crystal, symmetry, method, result
LaZn₂Sb, P4/mmm, HSE12s, conventional cell volume 97.45 Å³; number of atoms in the cell 4
Ba₂Ga₂Al₂Se₇S, Cm, rev-vdW-DF2, unit-cell volume (28 atoms) 815.5 Å³
SnGe, Pmma, PET-OMat-S (machine-learned potential), unit cell volume 120.4 Å³; number of atoms in the cell 4
Be₄OF₆, C2, r²SCAN+rVV10, unit-cell volume (44 atoms) 415.4 Å³
MnFeGe, P4/nmm, r2SCAN, unit-cell volume 81.30 Å³; number of atoms in the cell 6
Nb₃TaC₃, Cmcm, HSE06, unit cell volume (Z = 4) 345.0 Å³
C₁₄H₈Ag₂N₈, P1̄, r²SCAN+rVV10, unit cell volume 346.2 Å³; number of atoms in the cell 32; volume per atom 10.82 Å³
Cs₂Tl₂Cl₃F₃, R3m, PBE, volume of the unit cell (hexagonal axes) 871.6 Å³; number of formula units Z 3
Fe₄Pt₂Pd₃, C2/m, PBEsol, cell volume V 242.9 Å³; number of formula units Z 2
TiNiRu₅, P4/mmm, HSE12, cell volume 97.37 Å³; number of formula units Z 1
ZnAlCrO4, Imma, r²SCAN+U, unit cell volume (Z = 4) 276.4 Å³
MgBe₂Al₂C₃, P3̄m1, r2SCAN, unit-cell volume 78.32 Å³; number of formula units Z 1
YAu₂SnAl, P4/nmm, PBEsol, volume of the unit cell (10 atoms) 208.5 Å³
GeSiN₂O, Cm, PBEsol, cell volume (20 atoms) 259.7 Å³
Li₂NiF₄, Cmmm, r²SCAN+U, unit cell volume 141.8 Å³; number of atoms in the cell 14
UFeRh₂, Fm3̄m, r2SCAN, unit-cell volume 265.1 Å³; number of formula units Z 4; volume per atom 16.57 Å³
Ta3Ru, Immm, r2SCAN, cell volume (Z = 2) 134.1 Å³
Sr₃Li₂Mg₂P₄, P3̄m1, r2SCAN, unit cell volume 249.3 Å³; number of formula units Z 1
Rb₄ZrPtBr₁₂, P3̄m1, SevenNet-0 (machine-learned potential), cell volume V 665.9 Å³; number of formula units Z 1
Ta₆PtAl, Pm3̄, PBEsol, unit cell volume 136.0 Å³; number of formula units Z 1; volume per atom 17.00 Å³
HfMo₂N₃, P6̄m2, SevenNet-l3i5 (machine-learned potential), volume of the conventional unit cell 127.8 Å³; number of atoms in the cell 12; volume per atom 10.65 Å³
ZrW₃B₄, Pmm2, GAM, cell volume V 85.36 Å³; number of formula units Z 1; volume per atom 10.67 Å³
Cu2Sn, Pnma, PET-OMAD-S (machine-learned potential), volume of the unit cell 186.6 Å³; number of formula units Z 4
AlGaN₂, R3m, r²SCAN-L, volume of the conventional unit cell (hexagonal axes) 262.7 Å³; number of atoms in the cell 24
HfTaC₂, P4/nmm, r2SCAN, volume of the conventional unit cell (Z = 2) 93.91 Å³
RbK2Cu3As2, R-3m, MACE-MPA-0 (machine-learned potential), "cell volume V (hexagonal axes, Z = 3) 623.9 Å³"
Re₄S₅Se₃, P3m1, PBE+D3(BJ), volume of the unit cell (12 atoms) 209.9 Å³
InScN₂, P3m1, MACE-MPA-0 (machine-learned potential), volume of the unit cell (12 atoms) 147.0 Å³
InGaS₃, R3m, r²SCAN+rVV10, unit cell volume (hexagonal axes) 328.8 Å³; number of atoms in the cell 15
Mg₂HfZn₉, R3̄m, r2SCAN, "unit-cell volume (hexagonal axes, Z = 3) 560.2 Å³"
BaRuN₃, C2/m, vdW-DF-cx, conventional cell volume 389.2 Å³; number of atoms in the cell 20; volume per atom 19.46 Å³
Ba₂Pt₃Sn₄Ge, P4̄m2, r2SCAN, volume of the unit cell (10 atoms) 247.5 Å³; volume per atom 24.75 Å³